Within r²SCAN+SOC, hole carriers in cubic Pb3SnTe4 (lead tin telluride) (Pm-3m) (remark: The undoped crystal's own electrons and holes change the coefficient by 10 μV/K or more up to 10¹⁹ per cm³ at 300 K, up to 10²⁰ at 600 K and up to 10²⁰ at 900 K, and the second set's often at heavier doping and lower temperature too. Those values, of which some even have their sign reversed, hang on the overlap, and on giving electrons and holes the same relaxation time. r2SCAN can close a real gap. HSE06 gives these bands no gap) is found to have a Seebeck coefficient S at T = 300 K and doping concentration 1e+19 cm⁻³ of 39 uV/K, a Seebeck coefficient S at T = 300 K and doping concentration 1e+20 cm⁻³ of 62 uV/K and a Seebeck coefficient S at T = 300 K and doping concentration 1e+21 cm⁻³ of 43 uV/K.